DFT results

Ti8Fe6IrPt in I4/mmm, -3% biaxial strain in the (110) plane, other dimensions held | hybrid DFT (HSE06) | calculated bandgap energy: 0.0 eV
TaNb14Pd in Cmmm | DFT (r2SCAN) | single-crystal elastic constant C11: 263 GPa | single-crystal elastic constant C12: 130 GPa | single-crystal elastic constant C13: 144 GPa | single-crystal elastic constant C22: 239 GPa | single-crystal elastic constant C23: 165 GPa | single-crystal elastic constant C33: 236 GPa
Ca2PtInO6 in P2_1/c | DFT (r2SCAN) | calculated bandgap energy: 0.0 eV
AgGeSiP3 in Cm, conduction electrons | r²SCAN + spin-orbit coupling (remark: The undoped crystal's own electrons and holes change the coefficient by 10 μV/K or more up to 10²⁰ per cm³ at 300 K, up to 10²⁰ at 600 K and up to 10²⁰ at 900 K, and the second set's often at heavier doping and lower temperature too. Those values hang on the overlap, and on giving electrons and holes the same relaxation time. r2SCAN can close a real gap. HSE06 gives these bands a gap of 0.31 eV) | thermoelectric power (TEP) at 600 K with doping of 1e+18 per cubic centimetre: -51 μV/K | thermoelectric power (TEP) at 600 K with doping of 1e+19 per cubic centimetre: -59 μV/K | thermoelectric power (TEP) at 600 K with doping of 1e+20 per cubic centimetre: -114 μV/K | thermoelectric power (TEP) at 600 K with doping of 1e+21 per cubic centimetre: -86 μV/K
PbGe4SiN8 in I-4, +1.6% uniaxial strain along [001], other dimensions held | hybrid DFT (HSE06) | ⟨dNN⟩: 1.823 Å | shortest Ge–neighbor distance in the first coordination shell: 1.806 Å | distance from Ge to its farthest first-shell neighbor: 1.919 Å
RbMgBO3 in P213, holes | HSE06 + spin-orbit coupling (remark: The holes are so heavy that they may hop rather than move in bands, which the calculation assumes) | thermoelectric power (TEP) at 900 K with doping of 1e+18 per cubic centimetre: 830 μV/K | thermoelectric power (TEP) at 900 K with doping of 1e+19 per cubic centimetre: 632 μV/K | thermoelectric power (TEP) at 900 K with doping of 1e+20 per cubic centimetre: 433 μV/K | thermoelectric power (TEP) at 900 K with doping of 1e+21 per cubic centimetre: 232 μV/K
Li4HfS4 in I-42m | hybrid DFT (HSE06) (remark: without LO-TO splitting) | highest optical phonon frequency at Γ: 447 1/cm
PdAg2F in P4/mmm | DFT (r2SCAN) | absorption cross section per unit volume of a small sphere in water from 400 to 700 nm: 29 μm²/μm³ | absorption cross section per unit volume of a small sphere in water from 700 to 1350 nm: 9.2 μm²/μm³
Ti2Sn in P6_3/mmc, at 300 K | DFT (r2SCAN) | median vg of heat-carrying phonons along the κ_max direction: 2.8 km s⁻¹ | κ-weighted median phonon lifetime for transport along the most conductive direction: 6.2 ps
half-Heusler YbPtSb | rMS-RPBEl | electronic density of states near the Fermi level (within about 0.4 eV): 0.654 states/eV per atom
Sc4Pt2Cu3 in P-3m1 | DFT (r2SCAN) | perceptual lightness L*: 78 | redness (a*): 3 | b* value: 16 | colour coordinate C* (CIELAB): 16
Ba3InRhO6 in R-3c | DFT (r2SCAN) | highest lattice vibrational frequency: 564 1/cm | zone-center wavenumber νLO of the highest longitudinal mode: 564 1/cm | average phonon frequency: 270 1/cm | first-moment Debye temperature: 518 K | largest gap in the phonon spectrum: 0 1/cm | phonon zero-point energy EZP: 50.2 meV per atom
Sc3RhZn2 in Cmmm | DFT (r2SCAN) | ρλ figure of merit along the worst transport axis: 19.3 ×10⁻¹⁶ Ω m²
PtAu2In2Bi2 in C2/m | r²SCAN+rVV10 | Im ε_inter at ħω = 3 eV: 12 | Im ε_inter at ħω = 5 eV: 5.0
Sr3CaTe4 in Cmmm, at 300 K | r²SCAN+rVV10 | frequency ω at which the normalized cumulative κL of 100 nm grains reaches 50%: 61 1/cm | frequency ω at which the normalized cumulative κL of 100 nm grains reaches 90%: 97 1/cm
Ti2NiPtGe2 in Pm | DFT (r2SCAN) | electron density-of-states effective mass: 1.6 m_0 | electron effective density of states (Nc) at 300 K: 5.1e+19 per cm³ | energy separation to the next conduction band: 0.32 eV | mh: 1.8 m_0 | hole DOS effective mass: 2.9 m_0 | valence band effective density of states Nv at 300 K: 1.3e+20 per cm³
Ca2Al2Hf2O9 in Pbcn, Hf_Ca | r²SCAN with HSE06 band edges | zero-phonon line energy E_ZPL for capture of a hole by the defect with charge +1: 5.33 eV | structural relaxation energy after a defect of charge +1 captures a hole: 0.95 eV | average phonon energy for hole capture in charge state +1: 70 meV | Huang–Rhys factor (lower bound) for hole capture in the +1 charge state: 13.6 | photoluminescence peak energy for radiative recombination of a valence-band hole with the defect in charge state +1: 4.38 eV
LiFe2F6 in P42nm | r²SCAN+U | E_form: -2.7 eV per atom
BiInSe in Pnma, temperature: 600, bands: hse06, carriers: electrons, doping: 19 | phonons at Γ and the response to a field (r²SCAN+rVV10) | static permittivity entered in the AMSET transport calculation: 16.8 | effective energy of the polar optical phonons: 21 meV
YAgF4 in I4_1md | r²SCAN + spin-orbit coupling | spin splitting of the valence band: 1 meV | energy separation of the spin-split conduction bands: 0.00 meV
K2CaMnBr6 in R-3 | r²SCAN+U+rVV10 | E_form: -1.9 eV per atom
TiTa2C2 in C2/c | DFT (r2SCAN) | EFG Vzz (Ti): -2.27 ×10²¹ V/m² | Ti quadrupolar asymmetry parameter ηQ: 0.63 | abs(CQ) for Ti: 13.5 MHz | maximum titanium nuclear quadrupole resonance (NQR) frequency: 2.78 MHz | EFG Vzz (C): -0.44 ×10²¹ V/m² | C quadrupolar asymmetry parameter ηQ: 0.63
LiYO2 in P4/nmm | HSE06+D3 | mass per unit volume: 4.385 g/cc | ⟨dNN⟩: 2.054 Å | a: 3.306 Å | lattice parameter c: 8.860 Å | mean distance between the Y site and its first-shell neighbors: 2.002 Å; vs measured: LiYO2 (phase not stated): density 4.12 g/cm³
EuBi2 in I4_1/amd | r²SCAN+rVV10 | EFG Vzz (Eu): -1.32 ×10²¹ V/m² | Eu quadrupolar asymmetry parameter ηQ: 0.94 | abs(CQ) for Eu: 28.7 MHz | maximum europium nuclear quadrupole resonance (NQR) frequency: 7.68 MHz